{"formula": "Cu1 P1 Ta2", "sg": "P2_1/m", "xc": "r2SCAN meta-GGA", "Cu-site Vzz [×10²¹ V/m²]": 2.83, "copper electric field gradient (EFG) asymmetry parameter": 0.64, "abs(CQ) for Cu [MHz]": 15.0, "highest nuclear quadrupole resonance frequency of copper [MHz]": 8.01, "P-site Vzz [×10²¹ V/m²]": 1.18, "phosphorus electric field gradient (EFG) asymmetry parameter": 0.34}
{"formula": "Ba4 Ga1 Pd3", "sg": "Pmm2", "xc": "r2SCAN meta-GGA", "CIE L*": 72, "color coordinate a*": 1, "color parameter b*": 1, "chroma (C*ab)": 2}
{"formula": "Ga2 S1 Se1 Te1", "sg": "Cc", "xc": "r²SCAN+rVV10", "average Bader volume of Ga [Å³]": 15.0, "average Bader volume of Te [Å³]": 38.6, "average Bader volume of Se [Å³]": 34.8, "average Bader volume of S [Å³]": 29.0}
{"formula": "cubic YbHg (110)/cubic InSb (110)", "xc": "r²SCAN+rVV10 with HSE06 band edges", "remark": "this method failed a lab check: a barrier's change between two metals on one substrate", "ΦBn [eV]": -0.13, "ΦBp [eV]": 0.21}
{"formula": "S3 Se1 Sn1 Zr1", "sg": "C2/m", "xc": "LAK", "calculated widest band gap in the vicinity of the Fermi level [eV]": 0.600, "calculated electronic gap between occupied and empty levels [eV]": 0.600}
{"formula": "CoNi3Ge2", "sg": "P4mm", "case": "+2.4% biaxial strain in the (001) plane, other dimensions held", "xc": "WC", "electronic density of states near the Fermi level (within about 0.2 eV) [states/eV per atom]": 0.754}
{"formula": "sodium selenite", "sg": "P2_1/c", "xc": "r²SCAN + SOC", "spin splitting of the valence band [meV]": 0.00, "valence-band spin-splitting coefficient α [eV Å]": 0.00, "spin-orbit-induced spin splitting in the conduction band [meV]": 0.00, "linear spin-splitting coefficient of the conduction band [eV Å]": 0.00}
{"formula": "double perovskite Ba2MgTeO6(110) surface", "case": "outermost layer 2 O, subsurface Ba2MgTeO2, from the bulk band edges", "xc": "r2SCAN meta-GGA", "surface electron affinity (EA) [eV]": 3.54}
{"formula": "interface between Co (0001) and α-silicon nitride-structured Si3N4 (0001)", "xc": "r²SCAN+rVV10", "remark": "this method failed its lab check", "work of separation W_sep [J/m2]": 2.53, "effective work of adhesion min(W_sep, 2γ_metal) [J/m2]": 2.53, "contact angle θ [deg]": 90}
{"formula": "B6 O12 W1", "sg": "R-3", "xc": "HSE06 hybrid DFT", "calculated band-gap energy [eV]": 4.84}
{"formula": "Ba7 Ge3 N2", "sg": "Cmmm", "xc": "r2SCAN meta-GGA", "Drude plasma frequency [eV]": 1.11, "Fermi velocity vF (rms) [×10⁵ m/s]": 3.17, "ρ0 × λ [×10⁻¹⁶ Ω m²]": 134, "smallest principal plasma frequency [eV]": 0.63, "maximum Drude plasma frequency [eV]": 1.33, "resistivity scaling figure of merit ρλ for the best axis [×10⁻¹⁶ Ω m²]": 98.3}
{"formula": "ordered Bi2Te1.5Se1.5", "sg": "Cm", "case": "n-type carriers", "xc": "HSE06 + SOC", "maximum PF/τ at 300 K [×10¹⁰ W/(m K² s)]": 3.5, "maximum PF/τ at 600 K [×10¹⁰ W/(m K² s)]": 9.2, "maximum PF/τ at 900 K [×10¹⁰ W/(m K² s)]": 14}
{"formula": "C3H6KNO5", "sg": "P2_1/c", "xc": "r²SCAN+rVV10", "2p orbital population per N atom (occupied states)": 3.5, "centroid of the occupied N 2p PDOS (E_VBM = 0) [eV]": -5.46, "1s orbital population per H atom (occupied states)": 0.5, "centroid of the occupied H 1s PDOS (E_VBM = 0) [eV]": -6.15}
{"formula": "C6H10N2S2", "sg": "C2/c", "xc": "r²SCAN+rVV10", "bulk elastic modulus [GPa]": 14}
{"formula": "YCuIn", "sg": "Pmma", "xc": "r2SCAN meta-GGA", "average Bader volume of Y [Å³]": 16.6, "average Bader volume of Cu [Å³]": 20.2, "average Bader volume of In [Å³]": 26.6}
{"formula": "Ge1 Mn1 N1 O1", "sg": "P4/nmm", "xc": "r²SCAN + SOC", "orbital moment of Mn for c-axis magnetisation [Bohr magnetons]": -0.012}
{"formula": "Cr6 Ti7", "sg": "R-3m", "xc": "SevenNet-l3i5 (machine-learned potential)", "ΔEf [eV per atom]": -0.08}
{"formula": "orthorhombic BiNbO4 (010)/cubic Si (110) heterojunction", "xc": "r²SCAN+rVV10 with HSE06 band edges", "valence band offset Ev(film) − Ev(substrate) [eV]": -2.93}
{"formula": "Ag2 Ge1 Mg1 Te4", "sg": "I-42m", "xc": "AFQMC on cohesion (with the RPA's size correction)", "cohesive energy from auxiliary-field quantum Monte Carlo [eV per atom]": 2.919, "correlation fraction of the cohesive energy (E_coh^corr/E_coh) [%]": 50}
{"formula": "ordered ZnTe0.875S0.125", "sg": "F-43m", "xc": "r²SCAN+rVV10", "bulk elastic modulus [GPa]": 54}
{"formula": "SrCo4In2Ge4", "sg": "I-42m", "xc": "r2SCAN meta-GGA", "ΔEf [eV per atom]": -0.22}
{"formula": "Ac3 Ce1 O8 Rb4", "sg": "R-3m", "xc": "r²SCAN+U", "energy above hull (E_hull) [meV per atom]": 7, "mass density [g/cm³]": 6.43}
{"formula": "Br6 Sr1 Th1", "sg": "Pmma", "case": "Y_{Th}", "xc": "r²SCAN+rVV10 with HSE06 band edges", "remark": "further charges may be stable", "number of unpaired electrons in the 0 charge state": 1, "number of unpaired electrons in the -1 charge state": 0.00}
{"formula": "Au9 La1 Pd3", "sg": "C2/m", "xc": "r2SCAN meta-GGA", "interband ε2 averaged over 800–2500 nm": 35}